SrAgScSe$_3$ (Pnma, orthorhombic), missing Se atom, Wyckoff position 4c at (0.12, 0.25, 0.87) by r2SCAN with HSE06 band edges (remark: further charges may be stable) -> emission width at 300 K (electron capture at charge +2) 0.42 eV
AgMg$_2$InTe$_4$ (I$\bar{4}$, tetragonal) by r2SCAN+rVV10 -> formation energy -0.7 eV per atom
LaPdAl$_4$Ge$_2$ (R$\bar{3}$m, rhombohedral) by r2SCAN meta-GGA -> volume 20 Å³ per atom
La$_3$NbO$_7$ (Pnma, orthorhombic) by r2SCAN meta-GGA -> rms displacement along one axis at 0 K (La) 0.034 Å, rms displacement along one axis at 0 K (Nb) 0.033 Å, rms displacement along one axis at 0 K (O) 0.062 Å
Cu$_3$Au(111) in contact with tin dioxide (100) (rutile structure) by r2SCAN+rVV10 with HSE06 band edges -> electron barrier -0.21 eV
Cm$_2$SnS$_5$ (Pbam, orthorhombic) by r2SCAN meta-GGA -> hole mass (along a) 0.65 m_e, hole mass (along c) 1.3 m_e, hole mass (along b) 1.8 m_e
BaLaCrO$_4$ (I4mm, tetragonal) by r2SCAN+U -> electron density of states mass 0.68 m_e, effective density of conduction states at 300 K 1.4e+19 per cm³, distance to the next conduction band of its spin 0.38 eV, hole mass 5.6 m_e, hole density of states mass 8.7 m_e, effective density of valence states at 300 K 6.4e+20 per cm³
FeNi$_2$Pt$_3$ (Cmmm, orthorhombic) by r2SCAN meta-GGA -> mean Bader charge (Fe) 0.92 e, mean Bader charge (Ni) 0.36 e, mean Bader charge (Pt) -0.55 e